{"compound": "ZrTe", "space_group": "P-6m2", "method": "GGA-PBEsol", "unit cell volume (Z = 1) [Å³]": 46.66, "volume per atom [Å³]": 23.33}
{"compound": "Si3Ge", "space_group": "P-4m2", "method": "GGA-PBE", "unit cell volume [Å³]": 84.68, "number of formula units Z": 1}
{"compound": "silicon dioxide", "space_group": "#20", "method": "CHGNet 0.3.0 (machine-learned potential)", "unit cell volume (24 atoms) [Å³]": 384.4, "volume per atom [Å³]": 16.02}
{"compound": "LiCd2AlO4", "space_group": "I-42m", "method": "MACE-MPA-0 (machine-learned potential)", "unit cell volume (16 atoms) [Å³]": 218.4}